Computed values

Formula & Space group & Theory & Unit cell volume (hexagonal axes, 30 atoms) [Å³] \\
\hline
TiGeO$_3$ & R-3 & optB86b-vdW & 420.9 \\